DFT results

Electrons in beta-Ga2O3 (C2/m) was studied in HSE06 with spin–orbit coupling, where its 900 K Seebeck coefficient when doped to 1e+18 carriers per cubic centimeter equals -471 μV K⁻¹, its 900 K Seebeck coefficient when doped to 1e+19 carriers per cubic centimeter equals -276 μV K⁻¹ and its 900 K Seebeck coefficient when doped to 1e+20 carriers per cubic centimeter equals -109 μV K⁻¹.
hexagonal AgK3Rb2P2 (P63/mmc, No. 194) was studied in r²SCAN+rVV10, where its formation energy from the elements equals -0.36 eV per atom.
monoclinic BaNaBSe3 (C2/m, No. 12) was studied in r²SCAN+rVV10, where its per-atom electron population of the occupied Ba(5p) states equals 6.0, its Ba 5p-band center vs. VBM (occupied states) equals -12.76 eV, its per-atom electron population of the occupied B(2p) states equals 2.3, its per-atom electron population of the occupied Se(4p) states equals 4.8 and its Se 4p-band center vs. VBM (occupied states) equals -2.11 eV.
Within r²SCAN+U, orthorhombic CrZnFrF6 (Imma, No. 74) is found to have a total magnetic moment per atom of 0.00 μB per atom.
triclinic PdRbHCl6 (P-1, No. 2) was studied in r²SCAN+rVV10, where its formation energy from the elements equals -0.99 eV per atom.
Within r2SCAN, cubic MnV6Ge (Pm-3, No. 200) is found to have a total magnetic moment per atom of 0.01 μB per atom.
Within r²SCAN with spin–orbit coupling, ullmannite-type IrBiS (remark: The undoped crystal's own electrons and holes change the coefficient by 10 μV/K or more up to 10¹⁹ per cm³ at 900 K, and the second set's often at heavier doping and lower temperature too. Those values hang on the gap, and on giving electrons and holes the same relaxation time. r2SCAN usually makes a gap too narrow. HSE06 gives these bands a gap of 1.20 eV) is found to have an intrinsic Seebeck coefficient at 600 K of 129 μV K⁻¹ and an intrinsic Seebeck coefficient at 900 K of 82 μV K⁻¹.
A Mg_Al center in orthorhombic Al2Ga3P3S3 (Pmm2, No. 25) was studied in r²SCAN with HSE06 band edges (remark: further charges may be stable), where its acceptor level (0/−) above E_v equals 0.90 eV and its acceptor level (0/−) below E_c equals 1.78 eV.
Electrons in SmH3 (P-3c1) was studied in r²SCAN with spin–orbit coupling (remark: The undoped crystal's own electrons and holes change the coefficient by 10 μV/K or more up to 10¹⁸ per cm³ at 300 K, up to 10¹⁹ at 600 K and up to 10¹⁹ at 900 K, and the second set's often at heavier doping and lower temperature too. Those values, of which some even have their sign reversed, hang on the gap, and on giving electrons and holes the same relaxation time. r2SCAN usually makes a gap too narrow. In the DFT code and without spin-orbit coupling, HSE06 gives these bands a gap of 0.43 eV), where its 300 K Seebeck coefficient when doped to 1e+18 carriers per cubic centimeter equals -263 μV K⁻¹, its 300 K Seebeck coefficient when doped to 1e+19 carriers per cubic centimeter equals -202 μV K⁻¹ and its 300 K Seebeck coefficient when doped to 1e+20 carriers per cubic centimeter equals -63 μV K⁻¹.
triclinic V2GaAlO8 (P-1, No. 2) was studied in r2SCAN, where its formation energy from the elements equals -2.59 eV per atom.
monoclinic Cu2IrY2 (C2/c, No. 15) was studied in r2SCAN, where its R at λ = 450 nm equals 52 %, its R at λ = 550 nm equals 51 %, its R at λ = 633 nm equals 51 % and its R at λ = 650 nm equals 51 %.
Within r2SCAN, the 99Ru Mössbauer spectrum of Ru2InSn (P4/mmm) is found to have a Ru isomer shift δ (vs. Ru metal) of -0.78 mm/s, an eQV_zz(Ru) of -0.01 mm/s, an EFG V_zz (Ru) of -0.138 ×10²¹ V/m² and a ruthenium electric field gradient (EFG) asymmetry parameter of 0.00.
Within r2SCAN, hexagonal In3Co2Hf3 (P-62m, No. 189) is found to have a per-atom electron population of the occupied Hf(5d) states of 3.1, a centre of gravity of the occupied Hf 5d states with respect to the Fermi energy of -2.24 eV, a per-atom electron population of the occupied Co(3d) states of 7.8, a centre of gravity of the occupied Co 3d states with respect to the Fermi energy of -2.06 eV, a per-atom electron population of the occupied In(5s) states of 1.0 and a centre of gravity of the occupied In 5s states with respect to the Fermi energy of -6.34 eV.
triclinic Cr5NiS8 (P-1, No. 2) was studied in r2SCAN, where its total magnetic moment per atom equals 1.00 μB per atom.
NpCu5Al7 (Imm2) was studied in r2SCAN, where its formation energy from the elements equals -0.33 eV per atom.
Within r2SCAN, rhombohedral Sc2AsSe (R3m, No. 160) (remark: metallic, and in good metals electrons carry most of the heat) is found to have a bulk modulus divided by modulus of rigidity of 1.60, a speed of longitudinal sound waves of 5.70 km/s, a sound velocity v_T (shear mode) of 3.33 km/s, an average sound velocity of 3.69 km/s, a Θ_D of 400 K and a minimum lattice contribution to the thermal conductivity of 0.91 W m⁻¹ K⁻¹.